Computed values

HfBe2 [No. 191] by DFT-r2SCAN → M_tot 0.00 μB per formula unit
Mg6SiO8 [No. 225] by DFT-r2SCAN → M_tot 0.00 μB per formula unit
Pt3Si [Pnma] by DFT-r2SCAN → M_tot 0.00 μB per formula unit
Cu2MnWTe5 [C2] by r2SCAN+rVV10 (remark: the magnetic order is undecided) → M_tot 3.56 μB per formula unit